Computed values

* Ba2SmInTe5 in Cmc21, on the r2SCAN+rVV10 structure: G0W0@r²SCAN (remark: 4f levels left out) theoretical band gap E<sub>g</sub> 1.7 eV
* HfMnGe in Pnma: r2SCAN meta-GGA ΔE<sub>f</sub> -0.6 eV/atom